Task: estimate the PBEsol result for a neutral vacant Co site in CoIr2Mo in #38 (32-atom host supercell).
Answer: average outward movement of the atoms coordinating the defect site -0.008 angstrom and maximum host-atom displacement 0.058 angstrom

Task: estimate the r2SCAN result for Cu3PtRh in #12.
Answer: ΔEf -0.05 eV atom⁻¹

Task: estimate the HSE06 result for a Br substitutional on Se in BaSe2 in #15.
Answer: charge-state transition level (+/−) referenced to the VBM 0.78 eV and charge-state transition level (+/−) under the CBM 0.86 eV

Q: What does PET-MAD-S 1.6 (machine-learned potential) give for a neutral Se-on-Mo antisite (site 3 of 4) in a sheet of Mo4TiS8Se2 (30-atom cell, μi = μi(pure element))?
A: The formation energy is 6.01 eV.